| Compound | Symmetry | Case | Theory | Result |
|---|---|---|---|---|
| hexagonal Mn5Si3 | - | - | r²SCAN | volume-normalised absorption cross-section of a small spherical particle in water over 400–700 nm 16 μm²/μm³; volume-normalised absorption cross-section of a small spherical particle in water over 700–1350 nm 5.2 μm²/μm³ |
| ZrCoZn5 | No. 123 | ε_biax = -2.4% in the (001) plane | r²SCAN | near-Fermi-level density of states (DOS, window half-width ≈ 0.2 eV) 0.660 states/eV per atom; E(ε) − E(0) 4.443 meV atom⁻¹; mean biaxial stress (tension positive) -1.737 GPa |